r2SCAN run on PtIn6Ga2O8 (Fm-3m) finished: shear elastic modulus = 59 GPa, elastic modulus (E) = 157 GPa
r2SCAN run on La3Ag2Zn2Si4 (Immm) finished: lightness in the CIE L*a*b* color space = 77, a* = -1, b* coordinate in CIELAB colour space = 1, CIE 1976 a,b chroma = 1
r2SCAN run on Y3PtAl3Ge2 (P-62m) finished: shear elastic modulus = 57.3 GPa, elastic modulus (E) = 144 GPa, Poisson's ratio ν = 0.25, density ρ = 6.42 g/cc, bulk modulus (K) = 96.8 GPa, universal anisotropic index = 1.1
r2SCAN run on BaIr(PO4)2 (C2/m) finished: 2p orbital population per O atom (occupied states) = 5.0, oxygen 2p band centre (filled states only, valence band top at zero) = -4.47 eV
HSE06 run on Li2AgF6 (P42/mnm) finished: maximum magnitude of the atomic-sphere moment μ(Ag) = 0.40 μ_B, maximum magnitude of the atomic-sphere moment μ(F) = 0.21 μ_B
MS2 run on ordered Ba2Cu2Te0.5S0.5Se2 (P-1) finished: calculated electronic band gap = 0.99 eV
PBEsol run on ZrRhCuIn, film, in (110) orientation,, about 9 Å thick, with Au for the outermost Cu finished: N(E) within ~0.2 eV of EF = 0.711 states/eV per atom
HSE06 run on α-Al2O3 (R-3c), C on Al's site next to La on Al's site finished: Eb for C_Al• + La_Al• → (C_Al–La_Al)•• (> 0 is attractive) = 1.08 eV, Eb for C_Al• + La_Al× → (C_Al–La_Al)• (> 0 is attractive) = 0.74 eV, Eb for C_Al× + La_Al× → (C_Al–La_Al)× (> 0 is attractive) = 0.98 eV, Eb for C_Al′ + La_Al× → (C_Al–La_Al)′ (> 0 is attractive) = 0.88 eV
r2SCAN run on Ti2InN (R-3m) finished: C_abs/V of a small sphere in water (400–700 nm) = 14 μm²/μm³, C_abs/V of a small sphere in water (700–1350 nm) = 4.9 μm²/μm³
LDA run on CsUAuSe3 (Cmcm), (110) facet, 4.0 Å film finished: magnetic moment = 0.33 μB per atom
PBEsol run on ordered In0.5Ga0.5Se (R3m) (remark: doubtful: differences from other cells or methods may come from unequal k-meshes, smearings or other settings) finished: average linear CTE at 300 K = 22.17 ppm/K, Grüneisen coefficient at a temperature of 300 K = 1.937
r2SCAN run on SrLaIr4Ge4 (P4/mmm) (remark: metallic, and in good metals electrons carry most of the heat) finished: ratio of bulk modulus to shear modulus = 1.54, P-wave velocity VP = 4.49 km s⁻¹, transverse acoustic velocity = 2.65 km s⁻¹, Debye sound velocity vD = 2.94 km s⁻¹, Debye temp. = 329 K, lower limit of lattice thermal conductivity = 0.77 W/(m·K)
HSE06 run on AgCrO3F (C2/m) finished: calculated electronic band gap = 2.78 eV
PBEsol run on Sr3PbBa2B2N6 (I4mm) finished: mean atomic volume = 18.5 Å^3/atom
r2SCAN+rVV10 run on HgNi2Se3 (P-3m1) finished: density ρ = 8.24 g/cc, decomposition energy (negative if stable) = -28 meV atom⁻¹, cohesive energy per atom = 3.46 eV/atom, density of states at the Fermi energy = 0.19 per eV per atom
r2SCAN run on NiPd4 (R-3m) finished: hyperbolic bandwidth = 0.00 eV, average interband ε₂ between 800 and 2500 nm = 51